DFT results

According to r²SCAN, CmHSe (P-6m2) has a M_tot of 0.00 μB per formula unit.

According to r2SCAN+U, LaFe4Cm3O12 (Pm) has a M_tot of 7 μB per formula unit and a net magnetization of 0.34 T.